DFT results

At the r2SCAN meta-GGA level, Ta$_2$CN (space group P4/mmm, tetragonal) (remark: has imaginary modes; without LO-TO splitting) shows a maximum zone-center phonon frequency (no LO-TO splitting) of 569 cm-1.
At the r2SCAN meta-GGA level, LaCo4Ga6 (space group P-6m2) shows a formation energy from the elements of -0.21 eV atom⁻¹.
At the r2SCAN meta-GGA level, a neutral Cu vacancy in chalcopyrite CuBSe2 (space group I-42d) (Cu-rich) shows an E$_f$ of -0.11 eV.
At the PET-OMat-S+D3(BJ) (machine-learned potential) level, a neutral Si vacancy in SiP (space group P-3m1) (36-atom cell, P-rich) shows an E$_f$ of 1.60 eV.
According to r2SCAN meta-GGA, MgPtAgZn (space group F-43m) has a number of electrons in occupied 5d states per Pt atom of 9.4, a centroid of the occupied Pt 5d PDOS (E$_F$ = 0) of -3.22 eV, a number of electrons in occupied 4d states per Ag atom of 9.9, a centroid of the occupied Ag 4d PDOS (E$_F$ = 0) of -5.48 eV, a number of electrons in occupied 3d states per Zn atom of 10 and a centroid of the occupied Zn 3d PDOS (E$_F$ = 0) of -7.54 eV.
According to r2SCAN+SOC, Ba2OF2 (space group Ibam) has a r2SCAN E$_g$ w/ SOC of 3.89 eV.
At the r2SCAN+rVV10 level, amorphous Si66Al34 oxynitride with 65% N (remark: a learned potential made the glass) shows a ⟨Z*⟩ of Al of 2.80 e, a ⟨Z*⟩ of N of -2.35 e, a ⟨Z*⟩ of O of -2.00 e and a ⟨Z*⟩ of Si of 3.23 e.
At the r2SCAN+rVV10 level, Sn$_4$Sb$_2$AsSe (space group Fmm2, orthorhombic) shows a plasma energy of 5.29 eV, a Fermi-surface rms average of v$_F$ of 9.17 ×10⁵ m/s, a bulk resistivity × electron mean free path of 18.2 ×10⁻¹⁶ Ω m², a minimum plasma energy ħω_p of 4.47 eV, a ħω_p (max) of 6.41 eV and a ρλ product along the best axis of 14.4 ×10⁻¹⁶ Ω m².